First-principles data

[HSE06] Cd3 Hg2 Mg1 S6 (P3m1), +1.6% [11-20] uniaxial strain, lateral dimensions fixed (remark: without LO-TO splitting): highest phonon wavenumber at q = 0 (without LO–TO splitting) = 359 1/cm
[r2SCAN] β-AuSe (C2/m): unscreened free-carrier plasma energy ħω_p = 1.69 eV, lowest unscreened intraband plasma energy over electric-field directions = 0.74 eV, ħω of the lowest plasmon = 11.10 eV, solar absorptivity of the opaque material = 65 %, fraction of daylight transmitted by a 10-nm-thick film = 42 %, width of the energy range where the principal components of Re ε differ in sign = 0.01 eV
[r2SCAN] Ge7 Re4 (P-4c2): Bader partial charge averaged over Re sites = -0.14 e, Bader partial charge averaged over Ge sites = 0.08 e
[r2SCAN+rVV10] amorphous indium-silicon-arsenic-sulfur (10 at.% In, 13 at.% Si, 6 at.% As and 71 at.% S) (remark: a learned potential made the glass): cv (harmonic, 500 K) = 0.556 J/(g K), cv (harmonic, 600 K) = 0.565 J/(g K)
[r2SCAN] Pt4 Sc1 Sr2 Zn3 (P-4m2): CIE L* = 78, CIELAB a* (+ red, − green) = -1, CIELAB yellow-blue coordinate b* = 9, CIE 1976 a,b chroma = 10
[HSE06 with spin–orbit coupling] Ag2 Ge1 Te3 (Cmc2_1), p-type carriers: (S²σ/τ)_max at T = 300 K = 3.9 ×10¹⁰ W/(m K² s), (S²σ/τ)_max at T = 600 K = 13 ×10¹⁰ W/(m K² s), (S²σ/τ)_max at T = 900 K = 23 ×10¹⁰ W/(m K² s)
[r2SCAN with spin–orbit coupling] As1 Ge2 S2 (C2/m) (remark: The undoped crystal's own electrons and holes change the coefficient by 10 μV/K or more up to 10²¹ per cm³ at 300 K, up to 10²¹ at 600 K and up to 10²¹ at 900 K, and the second set's often at heavier doping and lower temperature too. Those values hang on the overlap, and on giving electrons and holes the same relaxation time. r2SCAN can close a real gap. HSE06 gives these bands no gap): undoped conductivity σ divided by scattering time τ at 300 K = 120 ×10¹⁸ per Ω m s, undoped conductivity σ divided by scattering time τ at 600 K = 120 ×10¹⁸ per Ω m s, undoped conductivity σ divided by scattering time τ at 900 K = 120 ×10¹⁸ per Ω m s
[HSE06] MoPt2Ni2 (C2/m): lowest optical-branch frequency at the BZ center (negative for an imaginary mode) = 146.0 1/cm
[r2SCAN+rVV10] H6 Na2 O6 Ru1 (P-3): effective mass of conduction electrons within the a–b plane = 15 m_0, me*[001] = 24 m_0
[r2SCAN with HSE06 band edges] sulvanite Cu3NbS4 (P-43m), fluorine incorporated on the sulfur sublattice: E_ZPL (hole capture, initial charge 0) = 1.75 eV, Franck–Condon shift for hole capture at charge 0 = 0.30 eV, average phonon energy ⟨ħω⟩ for hole trapping at a defect of charge 0 = 29 meV, lower-bound estimate of the Huang–Rhys parameter S for hole trapping in charge state 0 = 10.4, classical barrier for nonradiative hole capture in charge state 0 = 1.75 eV, PL peak position for radiative hole capture by the 0 charge state = 1.45 eV
[r2SCAN+rVV10 with HSE06 band edges] Mo1 S2 (P6_3/mmc), interstitial hydrogen (remark: The perfect crystal gains by a distortion that a defect or a carrier set off in another calculation, so it is probably unstable at 0 K, and these numbers are for the undistorted form): E_ZPL (hole capture, initial charge 0) = 1.27 eV, Franck–Condon shift for hole capture at charge 0 = 0.73 eV, PL peak position for radiative hole capture by the 0 charge state = 0.54 eV, FWHM at 300 K of the luminescence from hole capture by a centre of charge 0 = 0.49 eV
[r2SCAN] O6 Sc1 Te1 Y1 (P-31c): static εr = 13.7
[PBEsol] Fe13 Sn3 (Pm-3m): formation energy per atom = 0.03 eV/atom
[r2SCAN] Ga2 Mg1 Y2 (P4/mbm): position of the reflectivity dip = 680 nm, reflectivity at the dip = 42 %
[r2SCAN with spin–orbit coupling] Ba4 Hf3 S10 (I4/mmm) (remark: The undoped crystal's own electrons and holes change the coefficient by 10 μV/K or more up to 10¹⁹ per cm³ at 900 K, and the second set's often at heavier doping and lower temperature too. Those values hang on the gap, and on giving electrons and holes the same relaxation time. r2SCAN usually makes a gap too narrow. HSE06 gives these bands a gap of 1.43 eV): intrinsic S at T = 600 K (DOS scattering model) = -838 μV K⁻¹, intrinsic S at T = 900 K (DOS scattering model) = -566 μV K⁻¹
[PBEsol] Fe2 Hf1 (Fd-3m): mean density of states in a window of roughly ±0.2 eV centred on EF = 0.818 states/eV per atom, spin polarization P close to the Fermi level = -6.24 %, largest on-site spin moment = 1.723 Bohr magnetons
[RS-DDH] Mg1 O4 Sn2 Zn1 (Imm2): computed minimum direct band gap = 2.977 eV
[r2SCAN with HSE06 band edges] ZnGeO3 ilmenite, nitrogen incorporated on the oxygen sublattice, at the defect's most favorable μ limit: defect formation enthalpy with the Fermi energy at midgap = 2.91 eV
[r2SCAN+rVV10] cubic TaN(100)/CdCN2(11-20): minimum interfacial distance = 2.12 Å, interface dipole = -0.52 eV
[r2SCAN] Cu1 Se1 Tl1 (P6_3/mmc), lattice parameters set to KCuSe values: median ħω of optical transitions = 3.209 eV
[r2SCAN] Ag1 O6 Sr2 W1 (C2/m): 11 component of the elastic stiffness tensor in Voigt notation = 155 GPa, 12 component of the elastic stiffness tensor in Voigt notation = 69.2 GPa, 13 component of the elastic stiffness tensor in Voigt notation = 74.1 GPa, 22 component of the elastic stiffness tensor in Voigt notation = 206 GPa, 23 component of the elastic stiffness tensor in Voigt notation = 110 GPa, 33 component of the elastic stiffness tensor in Voigt notation = 225 GPa
[r2SCAN+U shifted to the HSE06 gap] K2 Ni1 O4 Sn1 (C2): long-wavelength refractive index = 1.81, high-frequency dielectric constant = 3.27, refractive index n (λ = 589 nm) = 1.86, Δn (long-wavelength limit) = 0.076, birefringence at 589 nm = 0.084, Abbe number Vd = 18
[r2SCAN] La2 O9 Si1 Ti2 (C2/m): wavenumber of the highest-lying longitudinal polar phonon = 1090 1/cm
[r2SCAN] Co3 Fe2 Pt1 Re4 (P4mm) (remark: doubtful: it includes the strain energy of another functional's geometry): formation energy per atom = 0.21 eV/atom
[r2SCAN+rVV10] Ba1 Cs2 S4 Th1 (P2/m): 44 component of the elastic stiffness tensor in Voigt notation = 21.3 GPa, 55 component of the elastic stiffness tensor in Voigt notation = 16.6 GPa, 66 component of the elastic stiffness tensor in Voigt notation = 23.2 GPa, 15 component of the elastic stiffness tensor in Voigt notation = -4.0 GPa, 25 component of the elastic stiffness tensor in Voigt notation = 7.7 GPa, 35 component of the elastic stiffness tensor in Voigt notation = -0.6 GPa
[r2SCAN] In1 Mg1 Pd6 (P-6m2): mean interband ε″ (800–2500 nm) = 35
[r2SCAN] Al1 Er1 Pt1 (Pnma): CIE L* = 77, CIELAB a* (+ red, − green) = 5, CIELAB yellow-blue coordinate b* = 2, CIE 1976 a,b chroma = 5
[r2SCAN with spin–orbit coupling] Co3 Fe1 Hf4 (I4/mmm): spin magnetization = 0.29 T
[r2SCAN] Ga3 Ni1 Sr1 (Cmcm): absorptive part of the interband relative permittivity at 0.5 eV = 80, absorptive part of the interband relative permittivity at 0.75 eV = 51, absorptive part of the interband relative permittivity at 1 eV = 38, absorptive part of the interband relative permittivity at 1.25 eV = 34, absorptive part of the interband relative permittivity at 1.5 eV = 25, absorptive part of the interband relative permittivity at 2 eV = 17
[r2SCAN+rVV10] Co2 I1 Pr2 (P6_3/mmc): D(EF) = 0.55 per eV per atom
[HSE06] Cs7O2I3 (Cmmm): computed energy band gap = 1.98 eV
[SevenNet-l3i5 (machine-learned potential)] Ba3Au2Zn2As4 (P-3m1), -1.5% uniaxial strain along [1-100] (remark: without LO-TO splitting): highest phonon wavenumber at q = 0 (without LO–TO splitting) = 164 1/cm